HSE06 predicts that BiO7Tb3 [Cmcm, orthorhombic] has a volumetric mass density of 8.66 g/cm^3 and a signed distance to the hull of all other phases (positive above) of 10 meV/atom.
r2SCAN+rVV10 with HSE06 band edges gives P21/m MoTe2(001) on R-3m YOF(01-12) (remark: this method failed a lab check: a barrier's change between two metals on one substrate) a Schottky barrier Φ_n of 3.65 eV and a Schottky barrier Φ_p of 3.01 eV.
r2SCAN+U gives FeO4Ta [P2/c, monoclinic] (at 300 kelvin) a cutoff frequency for 50% of the phonon heat transport of 68 cm-1 and a cutoff frequency for 90% of the phonon heat transport of 253 cm-1.
r2SCAN+rVV10 gives Br6CaScTl [P-31c, trigonal] a valence-band hole effective mass within the ab plane of 0.77 m_0 and a hole eff. mass (c direction) of 0.74 m_0.
PBEsol, with HSE06's band energies predicts that SiP [P63/mmc] (carriers: holes) has a μ_h (best axis, full matrix elements) of 220 cm2/V·s, a μ_h ⊥ c (tetragonal, trigonal or hexagonal) of 35 cm2/V·s, a hole mobility μ_h along the tetragonal, trigonal or hexagonal c axis of 220 cm2/V·s, a weighted hole mobility μ(m*_DOS/m_e)^(3/2) of 180 cm2/V·s, a hole transport lifetime τ_tr of 28 fs and a magnitude of the thermoelectric power α for hole doping of 10¹⁸ cm⁻³ within that model of 480 μV/K.
r²SCAN gives ordered MnSb0.5As0.5 [P-6m2, hexagonal] a nearest-neighbour Mn–As distance of 2.66 Å and a nearest-neighbour Mn–Sb distance of 2.75 Å.
HSE06 predicts that the zinc-carbon pair (Zn_In–C_O) in bixbyite In2O3 (remark: the host may rearrange around C_O(+4)) has a binding energy E_b (positive means attraction) for C_O[4+] + Zn_In[−] -> (C_O-Zn_In)[3+] of 2.65 eV.
r²SCAN gives V2W3 [P-1, triclinic] a DOS(E_F) of 0.56 per eV per atom.
r²SCAN gives Ni2NbSi [Cm] a net magnetic moment μ of 0.00 Bohr magnetons per atom.
r2SCAN+rVV10 gives Se2TeY2 [Immm, orthorhombic] (at 600 kelvin) a lattice thermal conductivity κ_L in the a direction of 2.5 W/m·K, a LTC along the b-axis of 2.8 W/m·K and a lattice thermal conductivity κ_l in the c direction of 1.4 W/m·K.
r²SCAN predicts that the 119Sn Mössbauer spectrum of YAg6Sn6 [Immm] has a site-averaged isomer shift δ_IS (CaSnO3 or SnO2 reference) of 2.36 mm/s.
r2SCAN+U shifted to the HSE06 gap gives Cr2InNa3O6 [C2/m, monoclinic] a long-wavelength limit of the optical refractive index n_∞ of 1.90, an electronic part of the relative permittivity (ε_el) of 3.59, a n at 589 nm of 1.93, a double refraction at long wavelengths of 0.120, a birefringence at a wavelength of 589 nm of 0.131 and an Abbe number of 35.
HSE06 predicts that O8SnTi3 [C222, orthorhombic] has a V/N of 11.9 Å³ per atom.
r2SCAN+U gives NiO4V [Imma, orthorhombic] an electron density-of-states effective mass of 7.5 m_0, an effective conduction band density of states (300 K) of 5.2e+20 cm⁻³, a splitting between the lowest CB and the next like-spin CB of 0.13 eV, an effective mass of holes of 1.8 m_0, a hole DOS mass m_dh of 2.3 m_0 and a N_V (300 K) of 8.5e+19 cm⁻³.
r²SCAN predicts that InSc2Zr [I-4m2, tetragonal] has a nearest-neighbour Sc–In distance of 3.09 Å and a nearest-neighbour Sc–Zr distance of 3.09 Å.
r2SCAN + spin-orbit coupling gives conduction-band electrons in BiTe2Tl [R-3m, rhombohedral] (remark: The undoped crystal's own electrons and holes change the coefficient by 10 μV/K or more up to 10¹⁹ per cm³ at 300 K, up to 10¹⁹ at 600 K and up to 10²⁰ at 900 K, and the second set's often at heavier doping and lower temperature too. Those values hang on the gap, and on giving electrons and holes the same relaxation time. r2SCAN usually makes a gap too narrow. HSE06 gives these bands a gap of 0.05 eV) a thermoelectric power at 900 K and a carrier density of 1e+18 cm⁻³ of -10 μV/K, a thermoelectric power at 900 K and a carrier density of 1e+19 cm⁻³ of -37 μV/K, a thermoelectric power at 900 K and a carrier density of 1e+20 cm⁻³ of -153 μV/K and a thermoelectric power at 900 K and a carrier density of 1e+21 cm⁻³ of -86 μV/K.